formula  symmetry  case  experiment  functional  remark  result
Cu2MnInS4  I-42m  at 300 K  -  DFT (r2SCAN)  metallic, and in good metals electrons carry most of the heat; the lattice part leaves out scattering by electrons, so may be too high  phonon thermal conductivity 11 W m⁻¹ K⁻¹; lattice thermal conductivity κ$_l$ in the absence of isotopic disorder 11 W m⁻¹ K⁻¹; lattice thermal conductivity of a polycrystal with 100 nm grains 4.6 W m⁻¹ K⁻¹; thermal diffusivity α (lattice only) 6.0 mm²/s; C$_V$/V 1.88 MJ/(m³ K); anharmonic linewidth/frequency (heat-capacity-weighted, %) 1.8
ZnInGaTe$_4$  I$\bar{4}$  T = 300 K  -  r²SCAN+rVV10  -  phonon thermal conductivity 4.2 W m⁻¹ K⁻¹; lattice thermal conductivity κ$_l$ in the absence of isotopic disorder 4.3 W m⁻¹ K⁻¹; lattice thermal conductivity of a polycrystal with 100 nm grains 2.3 W m⁻¹ K⁻¹; thermal diffusivity α (lattice only) 3.4 mm²/s; C$_V$/V 1.25 MJ/(m³ K); anharmonic linewidth/frequency (heat-capacity-weighted, %) 0.97
Ba3Sn2  P43212  at 300 K  -  DFT (r2SCAN)  -  κ$_L$ along a 0.72 W m⁻¹ K⁻¹; κ$_{ph}$ ∥ b 0.72 W m⁻¹ K⁻¹; lattice thermal conductivity along the c axis 0.70 W m⁻¹ K⁻¹
V$_4$Co$_5$As$_5$  I$\bar{4}$  T = 300 K  -  DFT (r2SCAN)  -  phonon thermal conductivity 18 W m⁻¹ K⁻¹; lattice thermal conductivity κ$_l$ in the absence of isotopic disorder 18 W m⁻¹ K⁻¹; lattice thermal conductivity of a polycrystal with 100 nm grains 9.3 W m⁻¹ K⁻¹; thermal diffusivity α (lattice only) 7.0 mm²/s; C$_V$/V 2.58 MJ/(m³ K); anharmonic linewidth/frequency (heat-capacity-weighted, %) 0.35
defect chalcopyrite CdGa$_2$Se$_4$  -  T = 300 K  -  r²SCAN+rVV10  -  κ$_L$ along a 4.5 W m⁻¹ K⁻¹; κ$_{ph}$ ∥ b 4.5 W m⁻¹ K⁻¹; lattice thermal conductivity along the c axis 5.3 W m⁻¹ K⁻¹
MgZnPtO$_4$  Imma  T = 300 K  -  DFT (r2SCAN)  -  phonon thermal conductivity 35 W m⁻¹ K⁻¹; lattice thermal conductivity κ$_l$ in the absence of isotopic disorder 36 W m⁻¹ K⁻¹; lattice thermal conductivity of a polycrystal with 100 nm grains 13 W m⁻¹ K⁻¹; thermal diffusivity α (lattice only) 12 mm²/s; C$_V$/V 2.78 MJ/(m³ K); anharmonic linewidth/frequency (heat-capacity-weighted, %) 0.83
YMgCrS$_4$  Imma  T = 300 K  -  DFT (r2SCAN)  -  κ$_L$ along a 9.0 W m⁻¹ K⁻¹; κ$_{ph}$ ∥ b 9.2 W m⁻¹ K⁻¹; lattice thermal conductivity along the c axis 8.1 W m⁻¹ K⁻¹
SmEr$_3$S$_6$  P2$_1$/m  T = 600 K  -  DFT (r2SCAN)  -  κ$_L$ along a 1.3 W m⁻¹ K⁻¹; κ$_{ph}$ ∥ b 2.2 W m⁻¹ K⁻¹; lattice thermal conductivity along the c axis 1.7 W m⁻¹ K⁻¹
LaMgAuP2  P3m1  at 300 K  -  DFT (r2SCAN)  -  κ$_L$ along a 2.0 W m⁻¹ K⁻¹; κ$_{ph}$ ∥ b 2.0 W m⁻¹ K⁻¹; lattice thermal conductivity along the c axis 1.1 W m⁻¹ K⁻¹
Ba$_3$MgUS$_6$  R$\bar{3}$c  T = 600 K  -  r²SCAN+rVV10  -  phonon thermal conductivity 1.1 W m⁻¹ K⁻¹; lattice thermal conductivity κ$_l$ in the absence of isotopic disorder 1.1 W m⁻¹ K⁻¹; lattice thermal conductivity of a polycrystal with 100 nm grains 0.92 W m⁻¹ K⁻¹; thermal diffusivity α (lattice only) 0.72 mm²/s; C$_V$/V 1.56 MJ/(m³ K); anharmonic linewidth/frequency (heat-capacity-weighted, %) 5.3
C40 TaSi$_2$  P6$_2$22  T = 600 K  -  DFT (r2SCAN)  metallic, and in good metals electrons carry most of the heat; by r2SCAN, their part is 25 W/(m K) at 300 K; the lattice part leaves out scattering by electrons, so may be too high  κ$_L$ along a 7.9 W m⁻¹ K⁻¹; κ$_{ph}$ ∥ b 7.9 W m⁻¹ K⁻¹; lattice thermal conductivity along the c axis 11 W m⁻¹ K⁻¹
ZnScGaO$_4$  Imma  T = 300 K  -  DFT (r2SCAN)  -  κ$_L$ along a 13 W m⁻¹ K⁻¹; κ$_{ph}$ ∥ b 13 W m⁻¹ K⁻¹; lattice thermal conductivity along the c axis 13 W m⁻¹ K⁻¹
KCr$_5$S$_8$  C2/m  T = 300 K  -  DFT (r2SCAN)  -  κ$_L$ along a 2.5 W m⁻¹ K⁻¹; κ$_{ph}$ ∥ b 8.0 W m⁻¹ K⁻¹; lattice thermal conductivity along the c axis 2.0 W m⁻¹ K⁻¹
Zn2GaCr3Te8  R-3m  at 300 K  -  r²SCAN+rVV10  -  phonon thermal conductivity 5.4 W m⁻¹ K⁻¹; lattice thermal conductivity κ$_l$ in the absence of isotopic disorder 5.5 W m⁻¹ K⁻¹; lattice thermal conductivity of a polycrystal with 100 nm grains 2.5 W m⁻¹ K⁻¹; thermal diffusivity α (lattice only) 3.6 mm²/s; C$_V$/V 1.50 MJ/(m³ K); anharmonic linewidth/frequency (heat-capacity-weighted, %) 1.2
Ga$_2$Se$_2$S  Cc  T = 300 K  -  DFT (r2SCAN)  -  κ$_L$ along a 6.1 W m⁻¹ K⁻¹; κ$_{ph}$ ∥ b 5.2 W m⁻¹ K⁻¹; lattice thermal conductivity along the c axis 8.2 W m⁻¹ K⁻¹
ZnS  P6$_3$mc  T = 300 K  ZnS (zincblende, F-43m): thermal conductivity = 0.26 W/(cm K) (300 K)  DFT (r2SCAN)  -  phonon thermal conductivity 27 W m⁻¹ K⁻¹; lattice thermal conductivity κ$_l$ in the absence of isotopic disorder 30 W m⁻¹ K⁻¹; lattice thermal conductivity of a polycrystal with 100 nm grains 9.0 W m⁻¹ K⁻¹; thermal diffusivity α (lattice only) 14 mm²/s; C$_V$/V 1.91 MJ/(m³ K); anharmonic linewidth/frequency (heat-capacity-weighted, %) 1.8